DFT results

Mg<sub>2</sub>ZnCd<sub>3</sub>O<sub>6</sub> [P1, no. 1]; DFT (r2SCAN); unit cell volume (Z = 1): 166.3 Å³
Mg<sub>2</sub>ZnCd<sub>2</sub>HgTe<sub>6</sub> [Cm, no. 8]; DFT (PBEsol); unit cell volume (Z = 2): 790.3 Å³
ScGeTe [P4/nmm]; DFT (PBEsol); unit cell volume (6 atoms): 127.5 Å³; volume per atom: 21.26 Å³
Y2TeSe [R3m]; hybrid DFT (HSE06); unit cell volume (hexagonal axes): 314.9 Å³; number of atoms in the cell: 12
BaPdTe [I41md]; r2SCAN+rVV10; unit cell volume: 348.6 Å³; number of atoms in the cell: 12
ZrNb<sub>2</sub>Al<sub>4</sub> [I4/mmm, no. 139]; DFT (r2SCAN); unit cell volume: 245.6 Å³; number of formula units Z: 2
Pt8Ge3Si5 [Cm]; PET-OMat-S (machine-learned potential); unit cell volume (32 atoms): 508.6 Å³
UReB<sub>3</sub> [P6<sub>3</sub>/mmc, no. 194]; DFT (r2SCAN); unit cell volume (10 atoms): 113.3 Å³
VCo<sub>2</sub>B<sub>4</sub> [P4<sub>2</sub>/mmc, no. 131]; DFT (r2SCAN); unit cell volume (Z = 2): 107.4 Å³; volume per atom: 7.670 Å³
MgPd<sub>4</sub>Au<sub>4</sub> [I4/mmm, no. 139]; DFT (r2SCAN); unit cell volume: 290.2 Å³; number of atoms in the cell: 18; volume per atom: 16.12 Å³
ScO<sub>2</sub> [P-1, no. 2]; PET-OMAD-S (machine-learned potential); unit cell volume (Z = 3): 97.07 Å³
MoW<sub>2</sub> [I4/mmm, no. 139]; DFT-LDA; unit cell volume: 91.39 Å³; number of formula units Z: 2
GaAlSTe<sub>2</sub> [Cc, no. 9]; PET-OMAD-S (machine-learned potential); unit cell volume: 561.0 Å³; number of atoms in the cell: 20
HgB<sub>2</sub>C<sub>8</sub>N<sub>8</sub> [P-3m1, no. 164]; PET-MAD-S 1.6+D3(BJ) (machine-learned potential); unit cell volume: 318.7 Å³; number of formula units Z: 1; volume per atom: 16.77 Å³
LaYSiS<sub>5</sub> [Pmc2<sub>1</sub>, no. 26]; r2SCAN+rVV10; unit cell volume: 319.8 Å³; number of atoms in the cell: 16
YAl2BN4 [Pm]; DFT (PBE); unit cell volume (Z = 1): 98.63 Å³; volume per atom: 12.33 Å³
BAlP<sub>2</sub> [P3m1, no. 156]; PET-MAD-S 1.6+D3(BJ) (machine-learned potential); unit cell volume: 62.82 Å³; number of formula units Z: 1
RbTa<sub>8</sub>B<sub>2</sub>Te<sub>8</sub> [Pmn2<sub>1</sub>, no. 31]; DFT (r2SCAN); unit cell volume: 1077 Å³; number of atoms in the cell: 38
La<sub>4</sub>Au [I4/mmm, no. 139]; DFT (r2SCAN); unit cell volume: 339.2 Å³; number of formula units Z: 2
KRbRuO<sub>2</sub>Cl<sub>4</sub> [I-4m2, no. 119]; DFT (PBEsol); unit cell volume (18 atoms): 439.1 Å³; volume per atom: 24.39 Å³
Ga<sub>3</sub>P<sub>2</sub>As [Cm, no. 8]; DFT (PBEsol); unit cell volume (Z = 4): 501.4 Å³; volume per atom: 20.89 Å³
Ta<sub>5</sub>WV<sub>4</sub> [P4/mmm, no. 123]; GAM; unit cell volume: 162.2 Å³; number of formula units Z: 1
Sc<sub>3</sub>Ga [P6<sub>3</sub>/mmc, no. 194]; rMS-RPBEl; unit cell volume: 173.3 Å³; number of formula units Z: 2
CoMnGaCrN4 [Pmn21]; DFT (r2SCAN); unit cell volume (48 atoms): 517.0 Å³; volume per atom: 10.77 Å³